First-principles data

With r2SCAN, we obtain for RbAu(SeO4)2 (space group C2/m) an elastic stiffness constant C44 of 10.4 GPa, an elastic stiffness constant C55 of 11.2 GPa, an elastic stiffness constant C66 of 14.8 GPa, an elastic stiffness constant C15 of 2.9 GPa, an elastic stiffness constant C25 of 7.0 GPa and an elastic stiffness constant C35 of 4.0 GPa.
With PBEsol, we obtain for VSi (space group Pnma) a ΔEf of -0.48 eV/atom.
Calculations on Co3Ge7 (space group Im-3m) with r2SCAN yield a superconducting Tc (mu* = 0.10) of 0.00 K and a superconducting Tc (mu* = 0.16) of 0.00 K.
With r2SCAN+U shifted to the HSE06 gap, we obtain for chromium niobate (CrNbO4) (space group I-4m2) a calculated E_onset − Eg of 0.33 eV, a lowest photon energy with direct absorption coefficient α_dir ≥ 10 μm⁻¹ of 3.74 eV, an α_direct at λ = 589 nm of 0.00 per μm and an ideal PCE at 0.5 μm absorber thickness (direct transitions only) of 10.4 %.
Calculations on C17H15NS (space group P21) with r2SCAN+rVV10 yield an electron effective mass of 14.00 m₀.
With r2SCAN+rVV10, we obtain for hydrodresserite (BaAl2(CO3)2(OH)4·3H2O) a formation energy relative to the convex hull of 0.0 meV per atom, a cohesive energy of 4.85 eV/atom and a density of 2.93 g/cm³. In the lab, BaAl2(CO3)2(OH)4·3H2O (P-1) shows a density of 2.81 g/cm³ (hydrodresserite, calculated from X-ray cell).
Calculations on p-type carriers in ZnAlON (space group Pmc21) with r2SCAN + spin-orbit coupling yield a Seebeck coefficient at 300 K and a carrier concentration of 1e+18 cm⁻³ of 565 μV/K, a Seebeck coefficient at 300 K and a carrier concentration of 1e+19 cm⁻³ of 371 μV/K, a Seebeck coefficient at 300 K and a carrier concentration of 1e+20 cm⁻³ of 205 μV/K and a Seebeck coefficient at 300 K and a carrier concentration of 1e+21 cm⁻³ of 79 μV/K.
With SCAN+rVV10, we obtain for Y2C3N6 (space group C2/m) a calculated widest gap in the density of states around EF of 2.798 eV and a calculated highest occupied to lowest unoccupied eigenvalue gap of 2.798 eV.